compound  space group  method  result
orthorhombic Hg2Cd2S2SeTe  Amm2  Stillinger-Weber (force field)  cell volume V 443.4 Å³; number of formula units Z 2
tetragonal Ru-Pt compound RuPt2  I4/mmm  PBEsol  cell volume V 86.66 Å³; number of atoms in the cell 6
Ag2HgGeS3Te  Cm  PBEsol  unit cell volume (Z = 2) 386.5 Å³
tetragonal indium manganese phosphide InMnP  P4/nmm  MACE-MPA-0 (machine-learned potential)  unit cell volume 97.54 Å³; number of formula units Z 2
monoclinic cesium chromium telluride CsCr5Te8  C2/m  r2SCAN+rVV10  unit cell volume (28 atoms) 769.7 Å³; volume per atom 27.49 Å³
tetragonal scandium rhodium iridium silicide ScRhIrSi2  I-4m2  r2SCAN  unit cell volume 155.0 Å³; number of atoms in the cell 10
tetragonal Ni-Cu compound Ni5Cu  P4/mmm  BEEF-vdW  unit cell volume (6 atoms) 67.39 Å³
trigonal Zr4ScB4C3  P-3m1  r2SCAN  unit cell volume 140.3 Å³; number of atoms in the cell 12
hexagonal calcium platinum boride CaPt2B  P6_222  r2SCAN  cell volume 195.0 Å³; number of formula units Z 3
tetragonal Pd-Cu-In compound Pd5Cu2In  I4/mmm  r2SCAN  cell volume 235.2 Å³; number of formula units Z 2
Sc2GeTiO7  Cm  r2SCAN  cell volume 283.0 Å³; number of atoms in the cell 22; volume per atom 12.86 Å³
hexagonal Co3Ti3Ge2Si  P-62m  PBEsol  unit cell volume 117.0 Å³; number of atoms in the cell 9
monoclinic indium gallium aluminum phosphide InGaAlP3  Cc  PET-OMAD-S+D3(BJ) (machine-learned potential)  unit cell volume 510.1 Å³; number of atoms in the cell 24; volume per atom 21.25 Å³
trigonal Li2GeC3Br4  P-3m1  r2SCAN+rVV10  unit cell volume (Z = 2) 435.4 Å³; volume per atom 21.77 Å³
orthorhombic HgCd5STe5  Pmm2  MACE-MPA-0 (machine-learned potential)  cell volume 417.7 Å³; number of formula units Z 1
tetragonal zirconium titanium nitride ZrTiN2  P4/mmm  PET-OMAD-S (machine-learned potential)  cell volume V 42.61 Å³; number of formula units Z 1; volume per atom 10.65 Å³